Within G0W0@r²SCAN, triclinic RbSnS3 (P-1) (start: r²SCAN, carriers: electrons) is found to have a G0W0 electron effective mass along the lightest direction of 0.37 m0, an electron effective mass m* from one-shot GW along the axis of largest mass of 1.85 m0, an assured DOS mass m_d* for electrons from G₀W₀ of 0.88 m0, a G0W0 Fermi surface complexity factor for electrons of 1.3 and an assured G₀W₀ conduction-band complexity factor of 1.3.